Simulation summary

Calculations on LaScGaN₃ (space group Cc, #9) with r²SCAN yield a conventional cell volume (Z = 4) of 365.5 Å³ and a volume per atom of 15.23 Å³.
Calculations on Ta₂CoZn (space group P4/mmm, #123) with rMS-RPBEl yield a conventional cell volume (4 atoms) of 59.01 Å³.